[BEEF-vdW] PbCdCu2STe3 (space group Cm): computed band gap = 0.00 eV